First-principles data

crystal & space group & case & method & remark & result \\
\hline
(0001) In$_{2}$ScTl$_{3}$Se$_{6}$ surface & No. 164 & - & r²SCAN+rVV10 & - & surface energy 0.34 J/m² \\
FeRuIr3 & C2/m & - & r2SCAN & - & field gradient Vzz (Fe) -1.55 ×10²¹ V/m²; field gradient's asymmetry (Fe) 0.81; field gradient Vzz (Ru) 0.95 ×10²¹ V/m²; quadrupole coupling size (Ru) 10.6 MHz; highest NQR line (Ru) 3.17 MHz \\
cubic YSe(100) deposited on orthorhombic Ta$_{5}$B$_{6}$(111) & - & - & r²SCAN+rVV10 & - & work of separation 2.30 J/m²; shortest distance across 2.44 Å; contact potential -1.82 eV \\
AgCu$_{3}$Cl$_{4}$ & No. 121 & - & r²SCAN+D4 & - & volume 20.6 Å³ per atom \\
La4GeAs2Te & P2/m & - & r²SCAN+rVV10 & - & plasma frequency 1.48 eV; rms Fermi velocity 4.22 ×10⁵ m/s; resistivity times mean free path 104 ×10⁻¹⁶ Ω m²; lowest plasma frequency 1.24 eV; highest plasma frequency 1.58 eV; resistivity times mean free path along best axis 82.8 ×10⁻¹⁶ Ω m² \\
C$_{16}$H$_{20}$NiO$_{10}$ & No. 2 & - & r²SCAN+rVV10 & - & effective density of valence states at 300 K 2.9e+20 per cm³; distance to the next valence band of its spin 0.41 eV; distance to the valence top of the other spin 0.00 eV \\
Al$_{2}$AuPd & No. 123 & - & TM & - & formation energy -0.54 eV per atom \\
Zn$_{3}$MgO$_{4}$ & No. 31 & Li atom occupying a Mg lattice site (Li$_\text{Mg}$) & DD-RSH-CAM & further charges may be stable & transition level above valence band (0/-1) 1.83 eV; transition level below conduction band (0/-1) 3.06 eV \\